First-principles data

C9H9N3O6 [P-1, no. 2] by r²SCAN+rVV10 shifted to the HSE06 gap => lowest photon energy with direct absorption coefficient α_dir ≥ 1 μm⁻¹ 3.44 eV, theoretical excess of the optical onset over the energy gap 0.02 eV, lowest photon energy with direct absorption coefficient α_dir ≥ 10 μm⁻¹ 3.47 eV, coefficient of direct absorption for 589 nm light 0.00 per μm, theoretical maximum power conversion efficiency of a 0.5 μm thick solar cell from direct absorption 1.5 %
K2GeTe3 [P-1, no. 2] by r²SCAN+rVV10 => Vzz(Ge) 6.74 ×10²¹ V/m², Ge quadrupolar asymmetry parameter ηQ 0.81, size of the Ge NMR quadrupolar coupling CQ 31.9 MHz, highest NQR transition frequency for Ge 5.03 MHz
Al2Pd5Ta [I4/mmm, no. 139] by r²SCAN => absorption cross section per particle volume (C_abs/V) for a small sphere immersed in water, 400 to 700 nm 9.2 μm²/μm³, absorption cross section per particle volume (C_abs/V) for a small sphere immersed in water, 700 to 1350 nm 4.3 μm²/μm³
GaKGeO4 [C2, no. 5] by MACE-MPA-0 (machine-learned potential) => polycrystalline shear wave velocity 2.589 km/s, θD^el 334.0 K
RhNiY2 [Amm2, no. 38] by r²SCAN => ε″ (interband, 0.5 eV) 36, ε″ (interband, 0.75 eV) 16, ε″ (interband, 1 eV) 26, ε″ (interband, 1.25 eV) 31, ε″ (interband, 1.5 eV) 29, ε″ (interband, 2 eV) 25
W3Si5Ge [C2, no. 5] by HSE => maximum zone-centre vibrational frequency of the computational cell 426.9 cm^-1, ΔH_mix relative to WSi2 (P6222) and WGe2 (P6222) 15.52 meV/atom
Al7GaN4P4 [R3m, no. 160] by PET-OMAD-S (machine-learned potential) => isotropic shear modulus μ (Hill approximation) 49.11 GPa, Hill-averaged Young's modulus 129.1 GPa, c11 172.4 GPa, c12 79.95 GPa, c13 71.54 GPa, c33 265.5 GPa
AlCuTi [P-62m, no. 189] by r²SCAN => worst-axis resistivity scaling figure of merit ρ0 × λ 20.5 ×10⁻¹⁶ Ω m²